formula, symmetry, expt., method, remark, result
triclinic AuF12Sb2Xe2, P-1, -, r2SCAN+rVV10, -, elastic constant (C24) 3.0 GPa; elastic constant (C25) 1.8 GPa; elastic constant (C26) 2.6 GPa; elastic constant (C34) -3.6 GPa; elastic constant (C35) -1.1 GPa; elastic constant (C36) -3.2 GPa
"Fm-3m Au (110)/Pca21 ZrO2 (110), lattice match 3", -, "Au on ZrO2: Schottky barrier for electrons = 3.5 eV (ALD film on (100) Si, internal photoemission)", r2SCAN+rVV10 with HSE06 band edges, this method failed a lab check: a barrier's change between two metals on one substrate, electron barrier 2.25 eV; hole barrier 3.25 eV